Calculated properties

| compound | space group | method | result |
|---|---|---|---|
| Ir2CoAl4 | R-3m | DFT (PBEsol) | unit cell volume (hexagonal axes, Z = 3) 298.5 Å³ |
| Al4 S1 Se1 Te2 | P3m1 | MACE-MPA-0+D3(BJ) (machine-learned potential) | unit cell volume (8 atoms) 211.0 Å³ |
| Ge1 Pt2 Si1 | P2₁/m | DFT (PBEsol) | cell volume 124.0 Å³; number of formula units Z 2 |
| Ga6 S1 Se5 | Cm | MACE-MPA-0+D3(BJ) (machine-learned potential) | cell volume V (Z = 2) 580.4 Å³ |